First-principles data

Sr3CrN3 (No. 176) by DFT-PBE -> unit cell volume (Z = 2) 277.8 Å³
Na2CdGeO4 (No. 82) by DFT-r2SCAN -> volume of the conventional unit cell 232.0 Å³, number of atoms in the cell 16
Lu3GeB (No. 221) by DFT-r2SCAN -> unit cell volume (Z = 1) 109.2 Å³
SnGe (No. 194) by PET-OMAD-S (machine-learned potential) -> unit-cell volume 94.33 Å³, number of formula units Z 2